DFT results

Formula	Space group	Theory	Remark	Result
Mg3Zr2TiN6	C2/m	HSEsol+SOC	-	volume of the unit cell 255.6 Å³; number of atoms in the cell 24; volume per atom 10.65 Å³
Cu2InScO4	#164	PBE	-	volume of the unit cell (8 atoms) 108.4 Å³
NaNbSeS	P3m1	r2SCAN	-	volume of the unit cell 76.92 Å³; number of atoms in the cell 4; volume per atom 19.23 Å³
Ca3Cu2Al2	#57	r2SCAN	-	volume of the unit cell 640.9 Å³; number of atoms in the cell 28; volume per atom 22.89 Å³
MgZnAs4	#22	r2SCAN	-	volume of the unit cell 1634 Å³; number of atoms in the cell 72
MnPt4Zn	#123	PET-OMat-S (machine-learned potential)	not the ground state	volume of the unit cell (Z = 1) 89.81 Å³
HfGeTi2O8	#89	PET-OMat-S (machine-learned potential)	-	volume of the unit cell (12 atoms) 121.6 Å³
Al32AsP31	P-43m	r2SCAN	-	volume of the unit cell 1320 Å³; number of formula units Z 1
LaPt2Al	#141	r2SCAN	-	volume of the unit cell 659.8 Å³; number of atoms in the cell 32; volume per atom 20.62 Å³
Sc3MgZn4	#139	r2SCAN	-	volume of the unit cell 287.4 Å³; number of formula units Z 2
Ni3Fe	#139	PET-OMat-S (machine-learned potential)	-	volume of the unit cell 87.85 Å³; number of formula units Z 2
1T-VSe2	#164	r²SCAN+rVV10	-	volume of the unit cell 61.57 Å³; number of formula units Z 1; volume per atom 20.52 Å³